Computed values

Bi6SeO12 [R-3], O vacancy, site 18f at 0.04 0.16 0.89 | r2SCAN with HSE06 band edges (remark: further charges may be stable) | transition level above valence band (+2/0): 1.17 eV | transition level below conduction band (+2/0): 1.86 eV
tetragonal tungsten trioxide [P4/ncc], hole carriers | r2SCAN with spin–orbit coupling (remark: The undoped crystal's own electrons and holes change the coefficient by 10 μV/K or more up to 10¹⁸ per cm³ at 900 K, and the second set's often at heavier doping and lower temperature too. Those values hang on the gap, and on giving electrons and holes the same relaxation time. r2SCAN usually makes a gap too narrow. HSE06 gives these bands a gap of 2.33 eV) | Seebeck coefficient at 900 K (doping 1e+18 per cm³): 850 μV/K | Seebeck coefficient at 900 K (doping 1e+19 per cm³): 694 μV/K | Seebeck coefficient at 900 K (doping 1e+20 per cm³): 496 μV/K | Seebeck coefficient at 900 K (doping 1e+21 per cm³): 298 μV/K
HgTe [F-43m], +2.4% biaxial strain in the (001) plane, other dimensions held | WC | energy relative to the unstrained cell: 11.14 meV/atom | mean in-plane stress, positive in tension: 2.093 GPa
rhombohedral CuGePSe [R3m] | HSE06 | density of states within about 0.4 eV of the Fermi level: 0.061 states/eV per atom
triclinic Cu2Mo4O13 [P-1] | r2SCAN | formation energy: -1.8 eV/atom
tetragonal CoFeNi6 [P4/mmm] | r2SCAN | reflectance (450 nm): 66 % | reflectance (550 nm): 67 % | reflectance (633 nm): 69 % | reflectance (650 nm): 68 %
tetragonal AuCuIn [I4mm], substitutional Zn impurity at the Cu site, 1 of 9 replaced | r2SCAN | density of states within about 0.4 eV of the Fermi level: 0.292 states/eV per atom
Ga(010) on TaN-ended TaN(0001) (ε-TaN structure) | r2SCAN+rVV10 | work of separation: 1.83 J/m² | work of adhesion (at most twice the metal's surface energy): 1.83 J/m² | contact angle: 67 degrees | spacing: 1.90 Å
TiAl3-type InPd3, substitutional Re impurity at the In site, 1 of 8 replaced | r2SCAN+SOC | density of states within about 0.4 eV of the Fermi level: 0.530 states/eV per atom
Sn2S3 [P21/m], (100) surface, ending in S over SnS, from the bulk band edges | HSE06 | surface ionization energy: 5.5 eV [experimental value: Sn2S3 (Pnma): surface ionisation energy 4.66 eV (single crystal, 300 K, XPS)]
orthorhombic MoPt [Pmma], under uniaxial strain of +1% in the [100] direction | LDA+SOC | density of states within about 0.2 eV of the Fermi level: 0.786 states/eV per atom | mean Fermi velocity: 3.474 10⁵ m/s
monoclinic CaGe2MnO7 [C2], neutral missing O atom (site 2 of 4), 33-atom supercell, referenced to the pure elements | PBEsol | formation energy: 3.2 eV
tetragonal cobalt thiogallate (CoGa2S4) [I-42m] | r2SCAN | mean Bader charge (Co): 0.94 e | mean Bader charge (Ga): 1.31 e | mean Bader charge (S): -0.89 e
C15 MgCu2(111)/hexagonal perovskite Ba5Ta4O15(0001) interface | r2SCAN+rVV10 (remark: this method failed a lab check: work of separation) | work of separation: 1.47 J/m²
monoclinic Ho2Na3ScTe6 [C2/m] | r2SCAN+rVV10 (remark: 4f levels left out) | calculated least direct gap: 1.89 eV | calculated band gap with spin-orbit coupling: 0.95 eV | calculated least direct gap with spin-orbit coupling: 1.59 eV
orthorhombic Ba4In3Si [Pmm2] | r2SCAN | magnetic moment: 0.0 μB/atom
MgCd7O8 [P3m1], holes | r2SCAN with spin–orbit coupling (remark: The undoped crystal's own electrons and holes change the coefficient by 10 μV/K or more up to 10¹⁹ per cm³ at 600 K and up to 10²⁰ at 900 K, and the second set's often at heavier doping and lower temperature too. Those values, of which some even have their sign reversed, hang on the gap, and on giving electrons and holes the same relaxation time. r2SCAN usually makes a gap too narrow. HSE06 gives these bands a gap of 1.45 eV) | Seebeck coefficient at 300 K (doping 1e+18 per cm³): 635 μV/K | Seebeck coefficient at 300 K (doping 1e+19 per cm³): 439 μV/K | Seebeck coefficient at 300 K (doping 1e+20 per cm³): 253 μV/K | Seebeck coefficient at 300 K (doping 1e+21 per cm³): 98 μV/K
triclinic BaC2FeO6 [P-1] | r2SCAN+U shifted to the HSE06 gap | refractive index at long wavelengths: 1.72 | electronic permittivity: 2.98 | refractive index at 589 nm: 1.75 | birefringence at long wavelengths: 0.188 | birefringence at 589 nm: 0.201 | Abbe number: 46
tetragonal Cu2IO [I-42d] | r2SCAN | volume: 18 Å³/atom
rhombohedral CoFeLa6Mg2 [R3m] | r2SCAN | nearest neighbours (La–Fe): 2.46 Å | nearest neighbours (La–Co): 2.69 Å | nearest neighbours (La–Mg): 3.77 Å
Ag3CuBr8 [R-3m] | r2SCAN | volume: 26 Å³/atom
tetragonal CaPd3Sc2 [P4/mmm] | r2SCAN (remark: without LO-TO splitting) | highest zone-center phonon: 239 cm-1
triclinic C6H2N2S2 [P-1] | r2SCAN+rVV10 | energy above hull: 402 meV/atom | cohesive energy: 5.25 eV/atom | density: 1.72 g/cm³
Mn3Ni12As [Im-3m], (100) surface | r2SCAN | surface energy: 2.3 J/m2